## MgMoO4 (C2/c)
r2SCAN+D3(BJ)-ATM results
conventional cell volume: 282.9 Å³
number of atoms in the cell: 24

## HfZrPb<sub>2</sub>O<sub>6</sub> (P4/mmm)
DFT (PBE) results
conventional cell volume: 145.5 Å³
number of atoms in the cell: 10

## Zn<sub>3</sub>Pd<sub>2</sub>NiZr<sub>3</sub> (P-62m)
r2SCAN meta-GGA results
conventional cell volume (9 atoms): 150.1 Å³

## Co2CuNi2Al5 (Amm2)
PET-OMat-S (machine-learned potential) results
conventional cell volume (20 atoms): 241.5 Å³

## CoRuMo (P6<sub>3</sub>/mmc)
vdW-DF2 results
conventional cell volume (Z = 2): 85.16 Å³

## Fe<sub>4</sub>Si<sub>3</sub>Ge (Im-3m)
DFT (PBEsol) results
conventional cell volume: 171.3 Å³
number of formula units Z: 2

## Pd<sub>8</sub>Rh<sub>9</sub>Mn<sub>4</sub>Mg<sub>12</sub>Sr<sub>2</sub> (P-3m1)
r2SCAN+rVV10 results
conventional cell volume (35 atoms): 586.9 Å³

## ScClI<sub>2</sub> (C2/m)
HSE06+D3 results
conventional cell volume (16 atoms): 597.0 Å³
volume per atom: 37.31 Å³

## SnPd<sub>2</sub>Ba (Pmmn)
r2SCAN+rVV10 results
conventional cell volume: 203.8 Å³
number of atoms in the cell: 8

## CaCoB<sub>2</sub>O<sub>6</sub> (R-3)
r2SCAN meta-GGA results
conventional cell volume (hexagonal axes, 30 atoms): 293.1 Å³

## Li4TiSnO6 (C2/m)
r2SCAN meta-GGA results
conventional cell volume: 234.8 Å³
number of formula units Z: 2

## CdSiN<sub>2</sub> (R-3m)
DFT-LDA results
conventional cell volume (hexagonal axes, Z = 3): 175.8 Å³

## Zn<sub>2</sub>SnMgO<sub>4</sub> (Imm2)
SevenNet-0+D3(BJ) (machine-learned potential) results
conventional cell volume (16 atoms): 240.7 Å³

## BeSr<sub>2</sub>Ge<sub>2</sub>O<sub>7</sub> (P-42<sub>1</sub>m)
r2SCAN meta-GGA results
conventional cell volume (Z = 2): 321.4 Å³

## Al<sub>2</sub>InAs<sub>3</sub> (P3m1)
DFT (PBEsol) results
conventional cell volume: 147.6 Å³
number of formula units Z: 1

## Hf2Ru (P4/mmm)
DFT (PBEsol) results
conventional cell volume (Z = 2): 108.4 Å³
volume per atom: 18.07 Å³